Calculated properties

| Crystal | Space group | Functional | Result |
|---|---|---|---|
| monoclinic TiAmO3Cl | C2/m | r2SCAN | Cl quadrupolar coupling constant CQ (absolute value) 5.37 MHz; highest ν_NQR(Cl) 2.78 MHz |
| tetragonal AgPd2Sc | P4/mmm | r2SCAN | Pd quadrupolar coupling constant CQ (absolute value) 142 MHz; highest ν_NQR(Pd) 42.7 MHz; Vzz at the Ag nucleus -5.42 ×10²¹ V/m²; asymmetry parameter of the electric field gradient at Ag 0.00 |
| monoclinic Cr2MnK2Te6 | C2/m | r2SCAN+rVV10 | Mn quadrupolar coupling constant CQ (absolute value) 4.93 MHz; highest ν_NQR(Mn) 1.44 MHz; Vzz at the Cr nucleus 0.82 ×10²¹ V/m²; asymmetry parameter of the electric field gradient at Cr 0.22; Cr quadrupolar coupling constant CQ (absolute value) 2.97 MHz; highest ν_NQR(Cr) 1.50 MHz |
| tetragonal GaPtMn2 | P4/mmm | r2SCAN | Ga quadrupolar coupling constant CQ (absolute value) 12.2 MHz; highest ν_NQR(Ga) 6.10 MHz |